Calculated properties

Within r2SCAN, Am6ReO12 (space group R-3, No. 148) is found to have a unit cell volume (hexagonal axes, Z = 3) of 828.8 Å³ and a volume per atom of 14.54 Å³.
Within r2SCAN, NbB12 (space group Fm-3m, No. 225) is found to have a unit cell volume (Z = 4) of 395.2 Å³.
Within r2SCAN+rVV10, FrAg5Cl6 (space group C2/m, No. 12) is found to have a cell volume V of 595.4 Å³, a number of atoms in the cell of 24 and a volume per atom of 24.81 Å³.
Y2O2Te (space group I4/mmm, No. 139) was studied in MACE-MPA-0 (machine-learned potential), where its conventional cell volume (Z = 2) equals 192.7 Å³.
MgCdTe2 (space group P-4m2) was studied in PBEsol, where its cell volume equals 135.0 Å³, its number of formula units Z equals 1 and its volume per atom equals 33.75 Å³.
Within r2SCAN+U+rVV10, LiNiWCl6 (space group P222_1, No. 17) is found to have a volume of the conventional unit cell of 390.8 Å³, a number of atoms in the cell of 18 and a volume per atom of 21.71 Å³.
Within r2SCAN, Mg3In28CrN32 (space group P3m1) is found to have a unit-cell volume of 971.5 Å³ and a number of atoms in the cell of 64.
Within r2SCAN, CeNi2Si2 (space group I4/mmm, No. 139) is found to have a cell volume (10 atoms) of 153.6 Å³.
Ti4NiCu3 (space group Pmm2) was studied in r2SCAN, where its unit cell volume equals 111.6 Å³ and its number of formula units Z equals 1.
Within r2SCAN, RhIr(BO3)2 (space group R-3) is found to have a unit cell volume (hexagonal axes) of 273.6 Å³ and a number of formula units Z of 3.
VAu3 (space group Pm-3m, No. 221) was studied in PBE, where its unit cell volume equals 69.92 Å³, its number of atoms in the cell equals 4 and its volume per atom equals 17.48 Å³.
Ni2CoRu3Si4 (space group P2/m, No. 10) was studied in r2SCAN, where its cell volume V (Z = 1) equals 129.8 Å³.
Ta4GeSiN2 (space group P-6m2, No. 187) was studied in PBEsol, where its volume of the conventional unit cell equals 108.2 Å³ and its number of atoms in the cell equals 8.
Fe4Co3Pt (space group P4/mmm) was studied in EAM (force field) (remark: doubtful: it relaxed to a cell whose proportions differ from the given one's by over 8%), where its unit-cell volume equals 91.41 Å³, its number of formula units Z equals 1 and its volume per atom equals 11.43 Å³.
Co3Pt (space group Pm-3m) was studied in r2SCAN, where its volume of the unit cell equals 48.81 Å³, its number of atoms in the cell equals 4 and its volume per atom equals 12.20 Å³.
Within r2SCAN, Nb4VC4 (space group I4/m) is found to have a conventional cell volume of 214.4 Å³ and a number of formula units Z of 2.
Within PBE, K2TaNbO6 (space group P4/mmm, No. 123) is found to have a cell volume of 130.6 Å³ and a number of formula units Z of 1.
Within HSE12s, RbKSe (space group Pnma, No. 62) is found to have a volume of the conventional unit cell (Z = 4) of 436.9 Å³.
CdCl2-type MnCl2 was studied in r2SCANh, where its unit-cell volume (hexagonal axes) equals 216.2 Å³ and its number of formula units Z equals 3.
Within SG4, Cd2SnSiP4 (space group I-42m, No. 121) is found to have a volume of the conventional unit cell (16 atoms) of 363.9 Å³.
MgAl4GeN6 (space group Cm, No. 8) was studied in PBEsol, where its conventional cell volume (24 atoms) equals 261.5 Å³.
Within r2SCAN, FeB2 (space group P6_3/mmc, No. 194) is found to have a volume of the unit cell (6 atoms) of 45.54 Å³.
Within PET-OMat-S (machine-learned potential), Y5ScSe3S3 (space group Cm) is found to have a unit-cell volume of 532.9 Å³ and a number of atoms in the cell of 24.
Ag2GaAl2 (space group R-3m, No. 166) was studied in r2SCAN, where its unit cell volume (hexagonal axes, 15 atoms) equals 249.4 Å³.
Within PET-OMAD-S (machine-learned potential), Ga7P3As3Sb (space group Imm2, No. 44) is found to have a volume of the conventional unit cell of 623.9 Å³ and a number of formula units Z of 2.
Within LDA, Ge2SSe (space group P1, No. 1) is found to have a volume of the conventional unit cell of 327.7 Å³ and a number of formula units Z of 4.
Zn6S5Se (space group P31m) was studied in PET-OMat-S (machine-learned potential), where its volume of the conventional unit cell equals 249.1 Å³ and its number of atoms in the cell equals 12.
Within r2SCAN, ZrGaAl2 (space group I4/mmm, No. 139) is found to have a unit-cell volume (8 atoms) of 139.6 Å³ and a volume per atom of 17.45 Å³.
KBiAlTaO6 (space group P4mm, No. 99) was studied in PBE, where its unit-cell volume (Z = 1) equals 122.9 Å³.
HgBF4 (space group P3m1, No. 156) was studied in r2SCAN, where its volume of the unit cell (12 atoms) equals 163.1 Å³ and its volume per atom equals 13.59 Å³.
Zn3Re4Si5O6N10 (space group R3m, No. 160) was studied in PBEsol, where its unit cell volume (hexagonal axes) equals 814.8 Å³ and its number of formula units Z equals 3.
Cs2CuYBr6 (space group Fm-3m, No. 225) was studied in PBE, where its cell volume V (40 atoms) equals 1325 Å³.